We ran PBEsol on monoclinic WPt2 in C2/m and found that its calculated band gap is 0.00 eV.

We ran r2SCAN on HfAu4Al2 in R-3m and found that its mean Bader charge (Hf) is 1.85 e, its mean Bader charge (Au) is -1.40 e and its mean Bader charge (Al) is 1.88 e.

We ran r2SCAN on Sc7HfZr4 in P2/m and found that its field gradient Vzz (Hf) is -6.87 ×10²¹ V/m², its field gradient's asymmetry (Hf) is 0.90, its quadrupole coupling size (Hf) is 560 MHz and its highest NQR line (Hf) is 110 MHz.

We ran r2SCAN on Pr3AsS5Cl2 in Cc (at 600 K) and found that its frequency below which heat is carried (50%) is 33 cm-1 and its frequency below which heat is carried (90%) is 100 cm-1.

We ran r2SCAN on tetragonal Sr2Au7Sn in P-4m2 and found that its formation energy is -0.52 eV per atom.

When monoclinic Li2Mn2GeO5 in P2_1 is calculated with HSE06, the calculated least direct gap is 3.11 eV.

We ran r2SCAN on orthorhombic CsGeH3 in Pnma and found that its quadrupole coupling size (Ge) is 68.5 MHz and its highest NQR line (Ge) is 11.4 MHz.

When P41212 SiO2(001) on P-3m1 CaZn2P2(0001) is calculated with r2SCAN+rVV10 with HSE06 band edges, the valence offset (film less substrate) is -4.22 eV and the conduction offset (film less substrate) is 1.83 eV.